| crystal | space group | method | result |
|---|---|---|---|
| iron cobalt silicide (Fe₃Co₄Si) | P4/mmm | PBEsol | cell volume (Z = 1) 86.11 Å³; volume per atom 10.76 Å³ |
| RaSiN₂ | Cmce | r²SCAN | unit cell volume (Z = 8) 517.4 Å³ |